DFT results

OFR2 run on hexagonal CrH (P63/mmc) finished: net magnetization = 0.00 Bohr magnetons per atom
r2SCAN+U run on monoclinic CeMoBO6 (P21/c, monoclinic) finished: net magnetization = 0.11 Bohr magnetons per atom
DFT-HSE06 run on orthorhombic MnBiS2Cl(010) surface (Pnma, orthorhombic), film thickness 7.7 Å (remark: not the ground state) finished: net magnetization = 1.00 Bohr magnetons per atom
r2SCAN+U run on monoclinic AlMoO3 (P21/m, monoclinic) finished: net magnetization = 0.00 Bohr magnetons per atom
DFT-r2SCAN run on η-Mo6Co6C finished: net magnetization = 0.73 Bohr magnetons per atom
DFT-r2SCAN run on Ni2ZnSn2 (P-3m1) finished: net magnetization = 0.00 Bohr magnetons per atom
r2SCAN+U run on monoclinic CaCrTeO6 (Cc, monoclinic) finished: net magnetization = 0.00 Bohr magnetons per atom
r2SCAN+U run on fairfieldite (Ca2Mn(PO4)2·2H2O) finished: net magnetization = 0.00 Bohr magnetons per atom
DFT-r2SCAN run on trigonal Ag2Be6ScAlO10 (P-3m1, trigonal) finished: net magnetization = 0.00 Bohr magnetons per atom
DFT-r2SCAN run on In2Nb5N6 (P-6m2) finished: net magnetization = 0.00 Bohr magnetons per atom
DFT-r2SCAN run on Ti3Ni4Al2 (P-3m1) finished: net magnetization = 0.00 Bohr magnetons per atom
r2SCAN+rVV10 run on orthorhombic CsPr2Ag3Te5 (Cmcm, orthorhombic) (remark: 4f moments left out) finished: net magnetization = 0.00 Bohr magnetons per atom
DFT-r2SCAN run on hexagonal Sc3Co3Sn2Ge (P-62m, hexagonal) finished: net magnetization = 0.00 Bohr magnetons per atom
DFT-r2SCAN run on HfTa2N5 (Cmcm) (remark: the magnetic order is undecided) finished: net magnetization = 0.10 Bohr magnetons per atom
vdW-DF-cx run on hexagonal Rb3Rh2I9 (P63/m, hexagonal) finished: net magnetization = 0.00 Bohr magnetons per atom
DFT-r2SCAN run on triclinic Sr2Cu(SeO3)3 (P-1, triclinic) finished: net magnetization = 0.00 Bohr magnetons per atom
DFT-r2SCAN run on tetragonal Zr2NbAl (P42/mmc, tetragonal) (remark: the magnetic order is undecided) finished: net magnetization = 0.12 Bohr magnetons per atom
r2SCAN+U run on K2CoPd2O6 (C2/m) finished: net magnetization = 0.27 Bohr magnetons per atom
DFT (LDA) run on Mn2Al3Ga3 (Cmm2) finished: net magnetization = 0.41 Bohr magnetons per atom
DFT-HSE06 run on rhombohedral Co3Sn4 (R-3m, rhombohedral), cell parameters taken from Rh3Sn4 finished: net magnetization = 0.60 Bohr magnetons per atom
r2SCAN+rVV10 run on orthorhombic ZrMoO5 (C2221, orthorhombic) finished: net magnetization = 0.00 Bohr magnetons per atom
DFT-r2SCAN run on tetragonal Sr2HfZn (I4/mmm, tetragonal) finished: net magnetization = 0.00 Bohr magnetons per atom
DFT-HSE06 run on monoclinic NiSc2S4 (C2/m, monoclinic) (remark: not the ground state) finished: net magnetization = 0.00 Bohr magnetons per atom
DFT-r2SCAN run on oP10-chromium tetraboride finished: net magnetization = 0.00 Bohr magnetons per atom